Calculated properties

Ni20Sc3P6 in Fm-3m | DFT (r2SCAN) | formation energy -0.61 eV/atom